Computed values

NbNi2Sn [Fm-3m], Ga substituting for Sn, 1 in 8
functional: PBEsol
energy of substitution: -0.74 eV

Cs3Ag2Cl3Br2 [Fmmm], I substituting for Cl (next to 6 Cs), 1 in 9
functional: HSE06
energy of substitution: 0.57 eV

tetragonal Mg$_{5}$Rh$_{4}$Bi [P4/mmm], Pt substituting for Rh (14-fold site), 1-in-16 replacement
functional: rev-vdW-DF2
remark: doubtful: it includes the strain energy of another functional's geometry
energy of substitution: -0.98 eV

InGeS$_{3}$, Zn substituting for In in a sheet, 1-in-8 replacement
functional: r2SCAN
energy of substitution: 1.52 eV

orthorhombic La$_{2}$Rh$_{4}$ZnGe$_{3}$ [C222], As substituting for Ge (4-fold site), 1-in-9 replacement
functional: r2SCAN
energy of substitution: -0.50 eV

tetragonal Ta$_{5}$W$_{3}$ [P4/mmm], Pb substituting for Ta (site 3 of 3), 1-in-20 replacement
functional: MACE-MPA-0 (machine-learned potential)
energy of substitution: 2.13 eV

monoclinic Pb$_{4}$SnSe$_{2}$Te$_{3}$ [C2/m], I substituting for Te (site 2 of 2), 1-in-9 replacement
functional: PBEsol
energy of substitution: -0.15 eV

cubic Mg$_{7}$Sb [Fm$\bar{3}$m], Li substituting for Mg (next to 12 Mg), 1-in-28 replacement
functional: SOGGA
energy of substitution: 0.07 eV